## tetragonal Ti4N5 (space group No. 87), wavelength: 633, thickness: 10
r2SCAN, for the best-conducting or the mean polarisation results
Epl of the lowest plasmon mode (best-conducting or average polarization): 1.21 eV

## monoclinic CuCa2F8 (space group No. 12)
r²SCAN results
distance to the convex hull: 40 meV atom⁻¹
E_coh: 4.26 eV atom⁻¹
theoretical density: 3.47 g/cm3